hexagonal EuRh₃B₂ (P6/mmm) was studied in r2SCAN meta-GGA, where its field gradient Vzz (Eu) equals 35.2 ×10²¹ V/m², its field gradient's asymmetry (Eu) equals 0.00, its quadrupole coupling size (Eu) equals 769 MHz, its highest NQR line (Eu) equals 231 MHz, its field gradient Vzz (Rh) equals -1.60 ×10²¹ V/m² and its field gradient's asymmetry (Rh) equals 0.57.

Within r2SCAN meta-GGA, Rh6ZnP4 (P-6m2) is found to have a field gradient Vzz (Zn) of 0.69 ×10²¹ V/m², a field gradient's asymmetry (Zn) of 0.00, a quadrupole coupling size (Zn) of 2.02 MHz and a highest NQR line (Zn) of 0.607 MHz.

orthorhombic In₂TiO₃ (Pnma) was studied in r2SCAN+U, where its field gradient Vzz (Ti) equals 3.54 ×10²¹ V/m², its field gradient's asymmetry (Ti) equals 0.30, its quadrupole coupling size (Ti) equals 21.1 MHz and its highest NQR line (Ti) equals 4.49 MHz.

orthorhombic Ta₂NiB₃ (Fmmm) was studied in r2SCAN meta-GGA, where its field gradient Vzz (Ni) equals -2.15 ×10²¹ V/m², its field gradient's asymmetry (Ni) equals 0.73, its quadrupole coupling size (Ni) equals 8.41 MHz and its highest NQR line (Ni) equals 4.56 MHz.